Calculated properties

Task: estimate the r2SCAN with the gap of HSE06, with independent particles result for Ag2TaNbO6 (R3).
Answer: film's extinction coefficient k at 193 nm 1.32 and film's refractive index n at 193 nm 2.42

Q: What does r2SCAN+rVV10, with independent particles give for SbTe (Fm-3m)?
A: The film's extinction coefficient k at 193 nm is 1.25 and the film's refractive index n at 193 nm is 2.10.

Q: What does r2SCAN, with independent particles give for B2 Ca1 K3 O6 (C2/m)?
A: The film's extinction coefficient k at 193 nm is 0.08 and the film's refractive index n at 193 nm is 1.82.

Task: estimate the r2SCAN, with independent particles result for BaAg4Ga2 (Cmmm).
Answer: film's extinction coefficient k at 193 nm 1.45 and film's refractive index n at 193 nm 0.97

Q: What does r2SCAN+rVV10, with independent particles give for In4 Se1 (I4/m)?
A: The film's extinction coefficient k at 193 nm is 1.94, the film's refractive index n at 193 nm is 0.48 and the thickness for an optical density of 3 at 193 nm is 61 nm.

Task: estimate the r2SCAN+U with the gap of HSE06, with independent particles result for alpha-Cu<sub>3</sub>V<sub>2</sub>O<sub>8</sub>.
Answer: film's extinction coefficient k at 193 nm 0.92 and film's refractive index n at 193 nm 2.42